[GGA-PBEsol] CsCl-type rhodium aluminide: volume of the conventional unit cell (Z = 1) = 26.24 Å³
[GGA-PBEsol] Ca₃SiO in Imma, #74: volume of the conventional unit cell = 404.6 Å³, number of atoms in the cell = 20